Formula  Symmetry  Method  Volume of the conventional unit cell (Z = 2) [Å³]
orthorhombic Co-Ni-Cu compound CoNiCu  Imm2  PBEsol  64.19